Simulation summary

Calculations on As$_2$O$_5$ (arsenic pentoxide) [C2/c] with DFT-HSE06 yield a conventional cell volume (28 atoms) of 343.6 Å³.

Calculations on LaICl [C2/m] with DFT-r2SCAN yield a conventional cell volume (Z = 4) of 454.2 Å³.

With DFT-PBE, we obtain for RbTl$_2$I$_3$ [Fmmm] a conventional cell volume of 5318 Å³ and a number of formula units Z of 12.

With PET-OMAD-S (machine-learned potential), we obtain for ZrGeSi$_2$O$_8$ [P3m1] a conventional cell volume of 249.5 Å³ and a number of formula units Z of 1.

Calculations on HfMn$_4$Al$_8$ [I4/mmm] with BLYP yield a conventional cell volume of 381.7 Å³ and a number of atoms in the cell of 26.

With DFT-PBEsol, we obtain for Ga$_2$AlNAs$_2$ [I$\bar{4}$m2] a conventional cell volume of 220.9 Å³ and a number of atoms in the cell of 12.

With DFT-PBEsol, we obtain for ordered Mg$_{0.25}$Cd$_{0.75}$Se [P$\bar{4}$3m] a conventional cell volume (8 atoms) of 220.9 Å³.

With DFT-r2SCAN, we obtain for Na$_3$Sn [I4/mmm] a conventional cell volume of 220.6 Å³ and a number of atoms in the cell of 8.